Calculated properties

[r2SCAN+rVV10] GdSiTe3 in R-3: cell volume per atom = 33.6 Å³/atom
[rev-vdW-DF2] Mg2Ga2Te2Se3 in P-3m1: cell volume per atom = 26.0 Å³/atom
[PBEsol+DMFT] Mn8FeCoGa2 in P-1: calculated electronic band gap = 0.00 eV
[HSE06 + spin-orbit coupling] SrLaTa2O3N3 in P1, electrons: 600 K Seebeck coefficient when doped to 1e+18 carriers per cubic centimeter = -572 uV/K, 600 K Seebeck coefficient when doped to 1e+19 carriers per cubic centimeter = -375 uV/K, 600 K Seebeck coefficient when doped to 1e+20 carriers per cubic centimeter = -193 uV/K, 600 K Seebeck coefficient when doped to 1e+21 carriers per cubic centimeter = -73 uV/K
[r2SCAN+rVV10] Mg2ZnP2(0001) in P3m1: specific surface energy = 0.84 J m⁻²
[r2SCAN] ordered In0.5Al0.5P in I-42d: B/G = 1.87, longitudinal sound velocity = 6.07 km/s, transverse elastic wave velocity vt = 3.39 km/s, mean sound speed = 3.77 km/s, T_Debye = 396 K, minimum lattice thermal conductivity κ_min = 0.89 W/(m·K)
[PBEsol] tungstia in Pm-3m, rhenium replacing tungsten (Re_W), doped with 11.1% rhenium: calculated occupied-unoccupied gap = 0.000 eV
[PET-OMat-S (machine-learned potential)] ordered W0.5Mo0.5Rh in P4/mmm: K0 = 270 GPa
[r2SCAN] Ba2RhIrGa6 in C2/m: modulus of elasticity in shear = 38.2 GPa, Young's modulus E = 99.1 GPa, Poisson's ratio = 0.30, volumetric mass density = 7.41 g cm⁻³, modulus of hydrostatic compression = 79.8 GPa, AU = 3.1
[r2SCAN + spin-orbit coupling] Bi2AlSe2BrCl4 in P-1: spin-orbit-induced spin splitting in the valence band = 0.00 meV, valence-band spin-splitting coefficient α = 0.00 eV Å, SOC-induced conduction-band spin splitting = 0.00 meV, spin-splitting coefficient αCB = 0.00 eV Å
[r2SCAN] gamma′-Ni3Ga: log-log slope of magnetic moment versus volume = 1.02, modulus of hydrostatic compression = 203 GPa
[r2SCAN+U] RbCrW2O8 in P-3m1: electron effective mass in the ab plane = 2.2 m_0